Calculated properties

Q: What does r2SCAN+rVV10 with HSE06 band edges give for Ni substituting for Zn in ordered ZnTe$_{0.5}$Se$_{0.5}$ [#122]?
A: The zero-phonon line for hole capture in charge state -1 is 1.42 eV, the relaxation energy for hole capture in charge state -1 is 0.16 eV, the average vibrational quantum for hole capture by a center of charge -1 is 20 meV, the lower bound to the Huang-Rhys S factor for hole capture at a centre in charge state -1 is 8.2, the classical activation energy for non-radiative capture of a hole by the defect with charge -1 is 2.44 eV and the free-to-bound emission peak (radiative hole capture, initial q = -1) is 1.26 eV.

Task: estimate the r2SCAN+rVV10 with HSE06 band edges result for Fe substituting for Sb in antimony selenide (Sb$_{2}$Se$_{3}$) [#12] (Wyckoff 4i, at 0.3 0 0.86 in direct coordinates).
Answer: zero-phonon line for hole capture in charge state -1 0.50 eV, relaxation energy for hole capture in charge state -1 0.16 eV, average vibrational quantum for hole capture by a center of charge -1 19 meV, lower bound to the Huang-Rhys S factor for hole capture at a centre in charge state -1 8.1, classical activation energy for non-radiative capture of a hole by the defect with charge -1 0.19 eV and free-to-bound emission peak (radiative hole capture, initial q = -1) 0.34 eV

Q: What does r2SCAN+rVV10 with HSE06 band edges give for Be substituting for B in B1 F13 Sn5 [#14]?
A: The ZPL (e⁻ capture at q = 0) is 3.21 eV, the Franck–Condon shift for electron capture at charge 0 is 1.67 eV, the average phonon energy for electron capture in charge state 0 is 50 meV, the lower-bound Huang-Rhys factor for capture of an electron by the defect with charge 0 is 33.5, the classical electron capture barrier for charge state 0 is 0.35 eV and the luminescence peak if a centre of charge 0 captures an electron radiatively is 1.53 eV.

Q: What does r2SCAN with HSE06 band edges give for Mg on Sc's site in Sc2(CN2)3 [R-3c] (remark: further charges may be stable)?
A: The ZPL (e⁻ capture at q = 0) is 3.66 eV, the Franck–Condon shift for electron capture at charge 0 is 0.73 eV, the average phonon energy for electron capture in charge state 0 is 66 meV, the lower-bound Huang-Rhys factor for capture of an electron by the defect with charge 0 is 11.0, the classical electron capture barrier for charge state 0 is 2.92 eV and the luminescence peak if a centre of charge 0 captures an electron radiatively is 2.93 eV.

Task: estimate the r2SCAN with HSE06 band edges result for a Cu interstitial in rocksalt potassium hydride.
Answer: zero-phonon line for hole capture in charge state -1 3.42 eV, relaxation energy for hole capture in charge state -1 1.05 eV, free-to-bound emission peak (radiative hole capture, initial q = -1) 2.37 eV and PL band width W(300 K) for hole capture by the -1 state 0.73 eV

Q: What does r2SCAN with HSE06 band edges give for O substituting for P in ordered CdSn$_{0.5}$Si$_{0.5}$P$_{2}$ [#82] (remark: further charges may be stable)?
A: The zero-phonon line for hole capture in charge state 0 is 1.04 eV, the relaxation energy for hole capture in charge state 0 is 0.49 eV, the average vibrational quantum for hole capture by a center of charge 0 is 23 meV, the classical activation energy for non-radiative capture of a hole by the defect with charge 0 is 0.15 eV, the free-to-bound emission peak (radiative hole capture, initial q = 0) is 0.54 eV and the PL band width W(300 K) for hole capture by the 0 state is 0.39 eV.

Q: What does r2SCAN with HSE06 band edges give for a vacant O site in inverse spinel magnesium gallate [#74] (Wyckoff 8i, at 0.24 0.25 0.0 in direct coordinates) (remark: further charges may be stable)?
A: The zero-phonon line for hole capture in charge state +1 is 2.89 eV, the relaxation energy for hole capture in charge state +1 is 1.40 eV, the average vibrational quantum for hole capture by a center of charge +1 is 43 meV, the lower bound to the Huang-Rhys S factor for hole capture at a centre in charge state +1 is 32.7, the classical activation energy for non-radiative capture of a hole by the defect with charge +1 is 0.39 eV and the free-to-bound emission peak (radiative hole capture, initial q = +1) is 1.48 eV.

Task: estimate the r2SCAN+rVV10 with HSE06 band edges result for a vacant H site in C$_{9}$H$_{10}$N$_{4}$S$_{2}$ [#2] (Wyckoff 2i, at 0.13 0.06 0.0 in direct coordinates) (remark: further charges may be stable).
Answer: zero-phonon line for hole capture in charge state -1 2.96 eV, relaxation energy for hole capture in charge state -1 0.31 eV, average vibrational quantum for hole capture by a center of charge -1 105 meV, classical activation energy for non-radiative capture of a hole by the defect with charge -1 5.74 eV, free-to-bound emission peak (radiative hole capture, initial q = -1) 2.66 eV and PL band width W(300 K) for hole capture by the -1 state 0.43 eV

Task: estimate the r2SCAN with HSE06 band edges result for As substituting for Al in aluminum nitride (AlN).
Answer: zero-phonon line for hole capture in charge state 0 3.12 eV, relaxation energy for hole capture in charge state 0 1.26 eV, average vibrational quantum for hole capture by a center of charge 0 57 meV, lower bound to the Huang-Rhys S factor for hole capture at a centre in charge state 0 22.0, classical activation energy for non-radiative capture of a hole by the defect with charge 0 0.69 eV and free-to-bound emission peak (radiative hole capture, initial q = 0) 1.86 eV

Task: estimate the HSE result for P substituting for Si in orthorhombic silicon diselenide.
Answer: zero-phonon line for hole capture in charge state 0 1.49 eV, relaxation energy for hole capture in charge state 0 0.46 eV, average vibrational quantum for hole capture by a center of charge 0 29 meV, lower bound to the Huang-Rhys S factor for hole capture at a centre in charge state 0 15.6, classical activation energy for non-radiative capture of a hole by the defect with charge 0 0.58 eV and free-to-bound emission peak (radiative hole capture, initial q = 0) 1.03 eV

Task: estimate the r2SCAN with HSE06 band edges result for Gd substituting for Ca in Ca1 O21 P6 Ta2 [#12] (remark: further charges may be stable).
Answer: zero-phonon line for hole capture in charge state 0 3.83 eV, relaxation energy for hole capture in charge state 0 0.85 eV, average vibrational quantum for hole capture by a center of charge 0 123 meV, lower bound to the Huang-Rhys S factor for hole capture at a centre in charge state 0 6.9, classical activation energy for non-radiative capture of a hole by the defect with charge 0 2.61 eV and free-to-bound emission peak (radiative hole capture, initial q = 0) 2.98 eV

Task: estimate the r2SCAN+rVV10 with HSE06 band edges result for F on Se's site in Ag2Al2TeSe3 [C2] (site 4c at 0.25 0.27 0.71).
Answer: ZPL (e⁻ capture at q = 0) 1.22 eV, Franck–Condon shift for electron capture at charge 0 0.88 eV, average phonon energy for electron capture in charge state 0 21 meV and classical electron capture barrier for charge state 0 0.03 eV

Q: What does r2SCAN with HSE06 band edges give for Mg substituting for La in lanthanum aluminate (LaAlO$_{3}$) [#63] (8e (0.33, 0, 0))?
A: The ZPL (e⁻ capture at q = 0) is 4.56 eV, the Franck–Condon shift for electron capture at charge 0 is 1.33 eV, the average phonon energy for electron capture in charge state 0 is 54 meV, the lower-bound Huang-Rhys factor for capture of an electron by the defect with charge 0 is 24.5, the classical electron capture barrier for charge state 0 is 1.97 eV and the luminescence peak if a centre of charge 0 captures an electron radiatively is 3.23 eV.

Q: What does r2SCAN with HSE06 band edges give for a H interstitial in cristobalite-like boron phosphate?
A: The zero-phonon line for hole capture in charge state -1 is 4.90 eV, the relaxation energy for hole capture in charge state -1 is 2.34 eV, the average vibrational quantum for hole capture by a center of charge -1 is 90 meV, the lower bound to the Huang-Rhys S factor for hole capture at a centre in charge state -1 is 26.1, the classical activation energy for non-radiative capture of a hole by the defect with charge -1 is 0.70 eV and the free-to-bound emission peak (radiative hole capture, initial q = -1) is 2.56 eV.

Task: estimate the r2SCAN+rVV10 with HSE06 band edges result for Zr substituting for La in Cu1 La3 Se7 Si1 [#173].
Answer: zero-phonon line for hole capture in charge state 0 1.64 eV, relaxation energy for hole capture in charge state 0 0.31 eV, average vibrational quantum for hole capture by a center of charge 0 20 meV, lower bound to the Huang-Rhys S factor for hole capture at a centre in charge state 0 15.5 and free-to-bound emission peak (radiative hole capture, initial q = 0) 1.33 eV

Task: estimate the HSE result for Co on Hf's site in Hf3ZrO8 [I-42m] (site 4d at 0 0.5 0.25) (remark: further charges may be stable).
Answer: ZPL (e⁻ capture at q = -1) 4.22 eV, Franck–Condon shift for electron capture at charge -1 1.26 eV, average phonon energy for electron capture in charge state -1 63 meV, lower-bound Huang-Rhys factor for capture of an electron by the defect with charge -1 20.1, classical electron capture barrier for charge state -1 1.74 eV and luminescence peak if a centre of charge -1 captures an electron radiatively 2.96 eV

Q: What does r2SCAN with HSE06 band edges give for vanadium substituting for Pd in Na2 O2 Pd1 [#71]?
A: The zero-phonon line for hole capture in charge state 0 is 1.73 eV.

Q: What does r2SCAN with HSE06 band edges give for Mg substituting for In in In2 O7 Ti2 [#12]?
A: The ZPL (e⁻ capture at q = 0) is 3.85 eV, the Franck–Condon shift for electron capture at charge 0 is 1.31 eV, the average phonon energy for electron capture in charge state 0 is 60 meV, the lower-bound Huang-Rhys factor for capture of an electron by the defect with charge 0 is 22.0, the classical electron capture barrier for charge state 0 is 1.22 eV and the luminescence peak if a centre of charge 0 captures an electron radiatively is 2.54 eV.

Task: estimate the r2SCAN with HSE06 band edges result for a vacant Nd site in Br1 Mo1 Nd1 O4 [#2] (Wyckoff 2i, at 0.14 0.13 0.73 in direct coordinates).
Answer: zero-phonon line for hole capture in charge state -3 1.63 eV and classical activation energy for non-radiative capture of a hole by the defect with charge -3 0.07 eV

Task: estimate the r2SCAN with HSE06 band edges result for La substituting for Ca in chromatite (calcium chromate) (remark: further charges may be stable; Its formation energy is below zero at every Fermi level, so either the crystal takes up this defect in bulk, or a competing phase that would limit it isn't listed).
Answer: zero-phonon line for hole capture in charge state 0 2.63 eV, relaxation energy for hole capture in charge state 0 0.77 eV, average vibrational quantum for hole capture by a center of charge 0 84 meV, lower bound to the Huang-Rhys S factor for hole capture at a centre in charge state 0 9.1, classical activation energy for non-radiative capture of a hole by the defect with charge 0 1.12 eV and free-to-bound emission peak (radiative hole capture, initial q = 0) 1.86 eV

Q: What does r2SCAN with HSE06 band edges give for C substituting for O in 2H-silver aluminate?
A: The ZPL (e⁻ capture at q = +1) is 1.85 eV, the Franck–Condon shift for electron capture at charge +1 is 0.23 eV, the average phonon energy for electron capture in charge state +1 is 79 meV, the lower-bound Huang-Rhys factor for capture of an electron by the defect with charge +1 is 2.9, the classical electron capture barrier for charge state +1 is 2.83 eV and the luminescence peak if a centre of charge +1 captures an electron radiatively is 1.62 eV.

Task: estimate the r2SCAN with HSE06 band edges result for interstitial H in ZnS [P3m1].
Answer: zero-phonon line for hole capture in charge state -1 1.72 eV, relaxation energy for hole capture in charge state -1 0.75 eV, average vibrational quantum for hole capture by a center of charge -1 23 meV, lower bound to the Huang-Rhys S factor for hole capture at a centre in charge state -1 33.3, classical activation energy for non-radiative capture of a hole by the defect with charge -1 0.31 eV and free-to-bound emission peak (radiative hole capture, initial q = -1) 0.97 eV

Task: estimate the r2SCAN with HSE06 band edges result for Li on Zn's site in BaZn2(PO4)2 [P21/c] (site 4e at 0.43 0.07 0.71) (remark: further charges may be stable).
Answer: ZPL (e⁻ capture at q = 0) 4.13 eV, Franck–Condon shift for electron capture at charge 0 1.41 eV, average phonon energy for electron capture in charge state 0 78 meV, lower-bound Huang-Rhys factor for capture of an electron by the defect with charge 0 17.9, classical electron capture barrier for charge state 0 1.32 eV and luminescence peak if a centre of charge 0 captures an electron radiatively 2.72 eV

Task: estimate the DD-RSH-CAM result for Mo substituting for Si in 3C-silicon carbide.
Answer: zero-phonon line for hole capture in charge state 0 1.32 eV, relaxation energy for hole capture in charge state 0 0.33 eV, average vibrational quantum for hole capture by a center of charge 0 92 meV, lower bound to the Huang-Rhys S factor for hole capture at a centre in charge state 0 3.5, classical activation energy for non-radiative capture of a hole by the defect with charge 0 0.75 eV and free-to-bound emission peak (radiative hole capture, initial q = 0) 0.99 eV

Q: What does r2SCAN with HSE06 band edges give for interstitial O in BaLa2O4 [Fd-3m]?
A: The zero-phonon line for hole capture in charge state -1 is 2.57 eV, the relaxation energy for hole capture in charge state -1 is 2.14 eV, the average vibrational quantum for hole capture by a center of charge -1 is 25 meV, the lower bound to the Huang-Rhys S factor for hole capture at a centre in charge state -1 is 84.4 and the classical activation energy for non-radiative capture of a hole by the defect with charge -1 is 0.02 eV.

Task: estimate the r2SCAN with HSE06 band edges result for C on O's site in YScO2(O2) [Cm] (site 2a at 0.78 0 0.66).
Answer: zero-phonon line for hole capture in charge state 0 2.85 eV, relaxation energy for hole capture in charge state 0 1.40 eV, average vibrational quantum for hole capture by a center of charge 0 78 meV, classical activation energy for non-radiative capture of a hole by the defect with charge 0 0.37 eV, free-to-bound emission peak (radiative hole capture, initial q = 0) 1.45 eV and PL band width W(300 K) for hole capture by the 0 state 0.82 eV

Q: What does r2SCAN with HSE06 band edges give for a vacant O site in ordered Cd$_{0.5}$Zn$_{0.5}$O [#33] (position 4a, x/a = 0.06, y/b = 0.61, z/c = 0.36) (remark: further charges may be stable)?
A: The zero-phonon line for hole capture in charge state 0 is 1.14 eV, the relaxation energy for hole capture in charge state 0 is 0.51 eV, the average vibrational quantum for hole capture by a center of charge 0 is 26 meV, the lower bound to the Huang-Rhys S factor for hole capture at a centre in charge state 0 is 19.3, the classical activation energy for non-radiative capture of a hole by the defect with charge 0 is 0.20 eV and the free-to-bound emission peak (radiative hole capture, initial q = 0) is 0.64 eV.

Q: What does r2SCAN with HSE06 band edges give for Li on Mg's site in MgGa2SiN4 [I-42m] (remark: further charges may be stable)?
A: The ZPL (e⁻ capture at q = 0) is 3.15 eV, the Franck–Condon shift for electron capture at charge 0 is 0.77 eV, the average phonon energy for electron capture in charge state 0 is 69 meV, the lower-bound Huang-Rhys factor for capture of an electron by the defect with charge 0 is 11.2, the classical electron capture barrier for charge state 0 is 1.82 eV and the luminescence peak if a centre of charge 0 captures an electron radiatively is 2.37 eV.

Task: estimate the r2SCAN with HSE06 band edges result for O vacancy in Ba2CaPd3O6 [Fmmm] (site 32p at 0.19 0.12 0.4) (remark: further charges may be stable).
Answer: zero-phonon line for hole capture in charge state -1 2.10 eV, relaxation energy for hole capture in charge state -1 0.65 eV, average vibrational quantum for hole capture by a center of charge -1 46 meV, classical activation energy for non-radiative capture of a hole by the defect with charge -1 0.80 eV, free-to-bound emission peak (radiative hole capture, initial q = -1) 1.44 eV and PL band width W(300 K) for hole capture by the -1 state 0.48 eV

Task: estimate the r2SCAN with HSE06 band edges result for Li substituting for Cd in Cd1 Cs1 O9 P3 [#62] (remark: further charges may be stable).
Answer: ZPL (e⁻ capture at q = 0) 4.47 eV, Franck–Condon shift for electron capture at charge 0 1.53 eV, average phonon energy for electron capture in charge state 0 94 meV, lower-bound Huang-Rhys factor for capture of an electron by the defect with charge 0 16.4, classical electron capture barrier for charge state 0 1.42 eV and luminescence peak if a centre of charge 0 captures an electron radiatively 2.94 eV

Task: estimate the HSE result for Mo substituting for Sn in rutile tin dioxide [#136] (remark: further charges may be stable).
Answer: ZPL (e⁻ capture at q = +2) 1.70 eV, Franck–Condon shift for electron capture at charge +2 0.83 eV, average phonon energy for electron capture in charge state +2 80 meV, lower-bound Huang-Rhys factor for capture of an electron by the defect with charge +2 10.3, classical electron capture barrier for charge state +2 0.23 eV and luminescence peak if a centre of charge +2 captures an electron radiatively 0.87 eV

Task: estimate the r2SCAN with HSE06 band edges result for P substituting for S in S5 Th2 [#60] (Wyckoff 8d, x = 0.1, y = 0.4, z = 0.15).
Answer: ZPL (e⁻ capture at q = 0) 2.21 eV, Franck–Condon shift for electron capture at charge 0 0.46 eV, average phonon energy for electron capture in charge state 0 22 meV, lower-bound Huang-Rhys factor for capture of an electron by the defect with charge 0 21.2, classical electron capture barrier for charge state 0 1.65 eV and luminescence peak if a centre of charge 0 captures an electron radiatively 1.75 eV